Computed values

r2SCAN gives Y<sub>12</sub>Ru<sub>6</sub>In (space group Im-3) an energy above the ground-state hull of 65 meV atom⁻¹, a cohesion energy of 5.02 eV/atom, a N(E<sub>F</sub>) of 0.72 per eV per atom, a bare linear specific-heat coefficient γ<sub>b</sub> of 32.1 mJ/(mol K²) and a D<sub>calc</sub> of 6.18 g/cc.